Computed values

We ran MACE-MPA-0 (machine-learned potential) on hexagonal AuCu [#194] and found that its unit cell volume is 71.57 Å³ and its number of atoms in the cell is 4.

We ran DFT (PBEsol) on monoclinic Ti2NbMoC3 [#8] and found that its unit cell volume is 159.9 Å³, its number of formula units Z is 2 and its volume per atom is 11.42 Å³.

When C14 HfAl2 [P63/mmc] is calculated with MACE-MPA-0 (machine-learned potential), the unit cell volume (12 atoms) is 208.5 Å³.

We ran DFT (PBEsol) on monoclinic Ag7Cu2 [#12] and found that its unit cell volume is 278.9 Å³, its number of formula units Z is 2 and its volume per atom is 15.49 Å³.

We ran DFT (PBE) on monoclinic HfTi2N3 [#10] and found that its unit cell volume is 124.4 Å³ and its number of formula units Z is 2.

When DyNiIn2 [Cmcm] is calculated with MACE-MPA-0 (machine-learned potential), the unit cell volume is 334.0 Å³ and the number of formula units Z is 4.

When orthorhombic SiC3 [#42] is calculated with GFN1-xTB (tight binding), the unit cell volume is 139.3 Å³, the number of formula units Z is 4 and the volume per atom is 8.707 Å³.

When beta-As2Te3 [R-3m] is calculated with vdW-DF-cx, the unit cell volume (hexagonal axes) is 411.0 Å³ and the number of atoms in the cell is 15.